Calculated properties

Task: estimate the DFT (r2SCAN) result for ZnPt2O6 [P-31m].
Answer: distance to the convex hull 124 meV atom⁻¹, cohesive energy (E_coh) 3.99 eV per atom, N(EF) 0.32 per eV per atom, unenhanced Sommerfeld coefficient γ 6.93 mJ/(mol K²), calculated density 9.29 g/cm³ and energy of formation including the spin-orbit interaction -0.697 eV per atom